Simulation summary

Cu₂MgSnTe₄ (No. 82) by r2SCAN+rVV10 -> Vzz at the Mg nucleus 0.103 ×10²¹ V/m², electric field gradient asymmetry η at the magnesium nucleus 0.00, modulus of the magnesium nuclear quadrupole coupling e²Qq/h 0.493 MHz, highest-frequency Mg NQR line 0.148 MHz, Vzz at the Sn nucleus 0.28 ×10²¹ V/m², electric field gradient asymmetry η at the tin nucleus 0.00
Y₂CoRhGa₄ (No. 38) by r2SCAN -> Vzz at the Co nucleus 1.48 ×10²¹ V/m², electric field gradient asymmetry η at the cobalt nucleus 0.10, modulus of the cobalt nuclear quadrupole coupling e²Qq/h 15.1 MHz, highest-frequency Co NQR line 3.23 MHz, Vzz at the Rh nucleus -4.46 ×10²¹ V/m², electric field gradient asymmetry η at the rhodium nucleus 0.02
Ti₂V₃Ru (No. 166) by r2SCAN -> Vzz at the Ti nucleus -1.64 ×10²¹ V/m², electric field gradient asymmetry η at the titanium nucleus 0.00, modulus of the titanium nuclear quadrupole coupling e²Qq/h 9.81 MHz, highest-frequency Ti NQR line 2.10 MHz, Vzz at the V nucleus 0.65 ×10²¹ V/m², electric field gradient asymmetry η at the vanadium nucleus 0.57
PbCd₂UO₆ (No. 148) by r2SCAN -> Vzz at the Pb nucleus 9.68 ×10²¹ V/m², electric field gradient asymmetry η at the lead nucleus 0.00, Vzz at the Cd nucleus 12.1 ×10²¹ V/m², electric field gradient asymmetry η at the cadmium nucleus 0.00, Vzz at the U nucleus -25.1 ×10²¹ V/m², electric field gradient asymmetry η at the uranium nucleus 0.00
CuS₃O₉ (No. 9) by r2SCAN -> Vzz at the Cu nucleus -18.3 ×10²¹ V/m², electric field gradient asymmetry η at the copper nucleus 0.03, modulus of the copper nuclear quadrupole coupling e²Qq/h 97.6 MHz, highest-frequency Cu NQR line 48.8 MHz
Ti₂NbSe₄ (No. 12) by r2SCAN -> Vzz at the Ti nucleus -3.18 ×10²¹ V/m², electric field gradient asymmetry η at the titanium nucleus 0.28, modulus of the titanium nuclear quadrupole coupling e²Qq/h 19.0 MHz, highest-frequency Ti NQR line 4.04 MHz, Vzz at the Nb nucleus -3.14 ×10²¹ V/m², electric field gradient asymmetry η at the niobium nucleus 0.53
Sr2Nb5O9 (P4/mmm) by r2SCAN -> Vzz at the Sr nucleus -0.35 ×10²¹ V/m², electric field gradient asymmetry η at the strontium nucleus 0.00, modulus of the strontium nuclear quadrupole coupling e²Qq/h 2.58 MHz, highest-frequency Sr NQR line 0.430 MHz
Y2RhSn (P21/m) by r2SCAN -> Vzz at the Rh nucleus -15.5 ×10²¹ V/m², electric field gradient asymmetry η at the rhodium nucleus 0.54, Vzz at the Sn nucleus 15.2 ×10²¹ V/m², electric field gradient asymmetry η at the tin nucleus 0.16